C₁₀H₈N₂O₂ in No. 15; r2SCAN+rVV10; N 2p PDOS per atom integrated over occupied states 2.4; occupied N 2p band center relative to the valence band maximum -6.99 eV
bismuth indium tin sulfide BiIn₄SnS₈ in No. 160; r2SCAN+rVV10; Bi 6s PDOS per atom integrated over occupied states 2.0; mean energy of the filled bismuth 6s states measured from the Fermi level -11.34 eV; Bi 6p PDOS per atom integrated over occupied states 2.1; In 5s PDOS per atom integrated over occupied states 1.0; mean energy of the filled indium 5s states measured from the Fermi level -6.95 eV; In 5p PDOS per atom integrated over occupied states 1.5
cadmium beryllium sulfide Cd₄BeS₅ in No. 82; r2SCAN; Cd 4d PDOS per atom integrated over occupied states 10; occupied Cd 4d band center relative to the valence band maximum -7.54 eV; S 3p PDOS per atom integrated over occupied states 5.1; occupied S 3p band center relative to the valence band maximum -2.06 eV
K₄H₅AsO₁₆S₃ in No. 2; r2SCAN; K 3p PDOS per atom integrated over occupied states 6.0; occupied K 3p band center relative to the valence band maximum -10.80 eV; H 1s PDOS per atom integrated over occupied states 0.4; occupied H 1s band center relative to the valence band maximum -7.78 eV; As 4s PDOS per atom integrated over occupied states 0.6; occupied As 4s band center relative to the valence band maximum -9.71 eV
zirconium titanium antimonide ZrTiSb in No. 129; r2SCAN; Zr 4d PDOS per atom integrated over occupied states 3.3; mean energy of the filled zirconium 4d states measured from the Fermi level -2.19 eV; Ti 3d PDOS per atom integrated over occupied states 3.1; mean energy of the filled titanium 3d states measured from the Fermi level -1.55 eV; Sb 5s PDOS per atom integrated over occupied states 1.4; mean energy of the filled antimony 5s states measured from the Fermi level -10.62 eV
Pd₁₂GaBi₃ intermetallic in No. 123; r2SCAN; Bi 6s PDOS per atom integrated over occupied states 1.7; mean energy of the filled bismuth 6s states measured from the Fermi level -11.53 eV; Bi 6p PDOS per atom integrated over occupied states 2.9; mean energy of the filled bismuth 6p states measured from the Fermi level -4.81 eV
yttrium scandium hafnium nitride YSc₃Hf₂N₆ in No. 12; r2SCAN; N 2p PDOS per atom integrated over occupied states 4.2; mean energy of the filled nitrogen 2p states measured from the Fermi level -4.50 eV
Ag₂SbTe₂ in No. 2; r2SCAN+rVV10; Ag 4d PDOS per atom integrated over occupied states 9.9; mean energy of the filled silver 4d states measured from the Fermi level -4.61 eV; Sb 5s PDOS per atom integrated over occupied states 1.8; mean energy of the filled antimony 5s states measured from the Fermi level -9.28 eV; Sb 5p PDOS per atom integrated over occupied states 3.0; mean energy of the filled antimony 5p states measured from the Fermi level -3.41 eV
yttrium nickel palladium oxide Y₂NiPdO₆ in No. 12; r2SCAN+U; Y 4d PDOS per atom integrated over occupied states 1.2; occupied Y 4d band center relative to the valence band maximum -3.35 eV; Ni 3d PDOS per atom integrated over occupied states 8.2; occupied Ni 3d band center relative to the valence band maximum -2.91 eV; Pd 4d PDOS per atom integrated over occupied states 7.9; occupied Pd 4d band center relative to the valence band maximum -3.86 eV
Ti₄IrBi₂ intermetallic in No. 140; r2SCAN; Bi 6p PDOS per atom integrated over occupied states 3.8; mean energy of the filled bismuth 6p states measured from the Fermi level -3.07 eV
UOCl2 in Pbam; r2SCAN+U; Cl 3p PDOS per atom integrated over occupied states 5.3; occupied Cl 3p band center relative to the valence band maximum -2.66 eV
francium aluminum chloride FrAlCl₄ in No. 62; r2SCAN+rVV10; Al 3p PDOS per atom integrated over occupied states 1.5; Cl 3p PDOS per atom integrated over occupied states 5.5; occupied Cl 3p band center relative to the valence band maximum -1.10 eV
ZrRh₂Cu intermetallic in No. 123; r2SCAN; Zr 4d PDOS per atom integrated over occupied states 3.0; mean energy of the filled zirconium 4d states measured from the Fermi level -2.91 eV; Rh 4d PDOS per atom integrated over occupied states 8.4; mean energy of the filled rhodium 4d states measured from the Fermi level -2.34 eV; Cu 3d PDOS per atom integrated over occupied states 9.7; mean energy of the filled copper 3d states measured from the Fermi level -2.64 eV
C₁₈H₃₂N₄O₄ in No. 2; r2SCAN+rVV10; N 2p PDOS per atom integrated over occupied states 3.9; occupied N 2p band center relative to the valence band maximum -4.94 eV
Ag₄Au₃Sn₂ intermetallic in No. 12; r2SCAN; Sn 5p PDOS per atom integrated over occupied states 2.8; mean energy of the filled tin 5p states measured from the Fermi level -3.69 eV
C12H22N6O10 in P-1; r2SCAN+rVV10; C 2p PDOS per atom integrated over occupied states 2.6; occupied C 2p band center relative to the valence band maximum -5.71 eV; H 1s PDOS per atom integrated over occupied states 0.6; occupied H 1s band center relative to the valence band maximum -6.23 eV; O 2p PDOS per atom integrated over occupied states 4.5; occupied O 2p band center relative to the valence band maximum -3.73 eV